HSE06 gives orthorhombic WNbB$_2$ (Amm2) a mean atomic volume of 11 Å3/atom.